Simulation summary

- Li2Ni7O8 (P-3m1): r2SCAN+U volume of the conventional unit cell 151.0 Å³, number of atoms in the cell 17
- MnFe<sub>2</sub>O<sub>2</sub>F<sub>4</sub> (#60): r2SCAN+U cell volume (36 atoms) 409.7 Å³, volume per atom 11.38 Å³
- Rb<sub>3</sub>VOF<sub>5</sub> (#107): r2SCAN+U volume of the unit cell 370.0 Å³, number of formula units Z 2
- Ti<sub>2</sub>NiCu (#11): MACE-MPA-0 (machine-learned potential) unit cell volume 112.2 Å³, number of atoms in the cell 8
- MoSi2-type OsAl<sub>2</sub>: PBEsol cell volume 82.55 Å³, number of formula units Z 2
- As<sub>3</sub>Se<sub>4</sub> (#166): r2SCAN+D4 volume of the unit cell (hexagonal axes, Z = 3) 479.4 Å³, volume per atom 22.83 Å³
- La3SiSb (Pnma): r2SCAN+rVV10 conventional cell volume (Z = 4) 648.2 Å³
- ScZrN<sub>2</sub> (#65): PBEsol volume of the conventional unit cell 458.0 Å³, number of formula units Z 10
- moncheite (platinum ditelluride): LDA unit cell volume 71.51 Å³, number of atoms in the cell 3, volume per atom 23.84 Å³
- ordered BaSi<sub>0.25</sub>Ge<sub>1.75</sub> (#146): PET-OMAD-S (machine-learned potential) unit cell volume (hexagonal axes) 966.7 Å³, number of atoms in the cell 36
- LaPdAl (#62): PET-OMat-S (machine-learned potential) unit cell volume (Z = 4) 266.5 Å³, volume per atom 22.21 Å³
- SrAgBi (F-43m): TM unit cell volume 356.6 Å³, number of formula units Z 4